Task: estimate the r2SCAN+rVV10 result for Sn(100) (I41/amd)/ZnAl2O4(111) (Fd-3m).
Answer: shortest nearest-neighbour distance across the interface 2.20 angstrom

Q: What does r²SCAN give for Ga2Al2As3Sb (Cmm2) (+3% uniaxial strain along [010], other dimensions held) (remark: without LO-TO splitting)?
A: The highest-frequency Γ mode without LO–TO splitting is 351 1/cm.

Task: estimate the r²SCAN result for GaAl8 (No. 139).
Answer: λ_dip (reflectance) 740 nm and reflectance at the dip 81 %

Q: What does GGA-PBEsol give for NbRhSi (F-43m) (remark: doubtful)?
A: The low-frequency dielectric constant is 31.3.

Q: What does r2SCAN+rVV10 give for the (11-20) YInTeSe surface (No. 160) (top layer YInTeSe, then YInTeSe)?
A: The azimuthally averaged tensile surface stress is 0.4 N/m.

Task: estimate the SG4 result for the (010) surface of Bi2Te2Se (P21/m) (8.7 Å film) (remark: doubtful: it includes the strain energy of another functional's geometry).
Answer: surface energy σ 0.31 J/m^2

Task: estimate the r²SCAN result for CaRu4P3 (No. 123).
Answer: unscreened plasma energy of the conduction electrons 4.39 eV, lowest bare plasma energy over all polarisations 3.79 eV, lowest-energy plasmon 20.82 eV, solar absorptivity of the opaque material 43 %, T_vis of a 10 nm film 37 % and width of the hyperbolic frequency range 0.00 eV

Task: estimate the r²SCAN result for KBa2Zn3F12 (No. 166).
Answer: net spin moment 0.06 μ_B/atom

Q: What does GGA-PBEsol give for Ba3SrTa2O9 (No. 164) (-1.2% equibiaxial strain in (10-10))?
A: The softest optical mode frequency at q = 0 (negative if unstable) is -117.6 1/cm.

Task: estimate the r2SCAN+rVV10 result for Ba6N3ClF2 (No. 164).
Answer: energy above the hull (EAH) 2 meV per atom, atomisation energy per atom 4.47 eV per atom and D_calc 5.41 g/cm³

Task: estimate the r2SCAN with HSE06 band edges result for Ti on Al's site in wurtzite AlAs (P63mc) (in the growth that favours it most).
Answer: formation energy (EF = Eg/2) 1.72 eV

Q: What does r²SCAN give for Ba2BiScO6 (Fm-3m)?
A: The effective mass of electrons is 0.56 m0.

Task: estimate the r²SCAN result for V3Cu (No. 223).
Answer: mean density of states in a window of roughly ±0.2 eV centred on EF 1.166 states/eV per atom, degree of spin polarisation around EF 35.42 % and largest single-site spin moment (m_max) 0.404 μ_B

Q: What does r2SCAN+rVV10 give for SrSc2Se4 (No. 63)?
A: The average net Bader charge per Sr atom is 1.51 e, the average net Bader charge per Sc atom is 1.81 e and the average net Bader charge per Se atom is -1.28 e.

Task: estimate the EV93 result for Cu2CoSn (No. 160) (at 2.5 GPa).
Answer: net spin moment 0.31 μ_B/atom

Q: What does r2SCAN shifted to the HSE06 gap give for LaPtO3 (No. 57)?
A: The long-wavelength index of refraction is 3.44, the ion-clamped dielectric constant is 11.8, the zero-frequency electronic birefringence Δn(0) is 2.114, the optical anisotropy Δn (589 nm) is 1.547, the E_onset (direct absorption, α = 1/μm) is 1.08 eV and the calculated energy difference ΔE (absorption onset minus band gap) is 0.07 eV.